Simulation summary

Crystal	Space group	Functional	Total spin moment per formula unit [μB]
Pb2ZnV2O8	Cmce	r2SCAN meta-GGA	0.00
MnNb2Te4	C2/m, #12	r2SCAN meta-GGA	0.00